First-principles data

NbTaMgBa3O9 in P3m1, neutral O vacancy (next to 1 Mg and 1 Ta), pure-element reservoirs, 30-atom supercell
functional: r2SCAN+D3(BJ)
remark: doubtful: it includes the strain energy of another functional's geometry
E_f: 6.94 eV

L21 AlHfPd2, neutral Hf vacancy, Hf-rich conditions
functional: DFT-r2SCAN
E_f: 0.68 eV

BiSb2Te4 in R-3m, neutral Bi vacancy, pure-element reservoirs, 28-atom supercell
functional: PET-OMAD-S (machine-learned potential)
remark: doubtful: it includes the strain energy of another functional's geometry
E_f: 0.02 eV

AlGa4In2Sb7 in Imm2, neutral Al antisite on the In site, pure-element reservoirs, 28-atom supercell
functional: DFT-r2SCAN
E_f: -0.10 eV